formula	symmetry	functional	remark	result
PtPdSbO₆	C2/c	r2SCAN	-	density 8.41 g cm⁻³
PtAl4Ge5	Cmmm	r2SCAN	-	density 5.30 g cm⁻³; signed distance to the hull of all other phases (positive above) 46 meV/atom; atomisation energy per atom 4.20 eV per atom; density of states at the Fermi energy 0.20 per eV per atom
amorphous Sr₀.₅₂Si₀.₃₆Ta₀.₁₂O₁.₂₁₈N₀.₂₁₅	-	a learned potential	-	density 4.399 g cm⁻³; number density 64.545 atoms/nm³; average cation CN 5.634
amorphous 89.5HfO₂-10.5Y₂O₃ (mol%)	-	r2SCAN+rVV10	a learned potential made the glass	density 8.682 g cm⁻³; tensile modulus 141.584 GPa; mean coordination of the cations 6.446; average bond length 2.146 angstrom; energy of formation ΔEf -3.762 eV per atom
W₂ScN₅	P1̄	r2SCAN	-	density 7.53 g cm⁻³; signed distance to the hull of all other phases (positive above) 64 meV/atom; atomisation energy per atom 6.32 eV per atom; density of states at the Fermi energy 0.06 per eV per atom
amorphous As₂₂Te₄₉S₂₉	-	r2SCAN+rVV10	a learned potential made the glass	density 4.69 g cm⁻³
Mg2Ir5InB2	P4/mbm	r2SCAN	-	density 13.9 g cm⁻³
BaYAgTe3	Cmcm	r2SCAN+rVV10	-	density 6.16 g cm⁻³; signed distance to the hull of all other phases (positive above) -31 meV/atom; atomisation energy per atom 4.35 eV per atom
AlCu₇	Fm3̄m	r2SCAN	-	density 8.32 g cm⁻³; signed distance to the hull of all other phases (positive above) 9 meV/atom; atomisation energy per atom 3.95 eV per atom; density of states at the Fermi energy 0.25 per eV per atom
amorphous Si59Sc24Al17 oxide	-	a learned potential	-	density 2.593 g cm⁻³; number density 71.950 atoms/nm³; average cation CN 4.391
Co₇₄Zr₁₉Mo₇ glass	-	r2SCAN	a learned potential made the glass	density 8.44 g cm⁻³
amorphous 42.9La₂O₃-57.1ZrO₂ (mol%)	-	r2SCAN+rVV10	a learned potential made the glass	density 6.00 g cm⁻³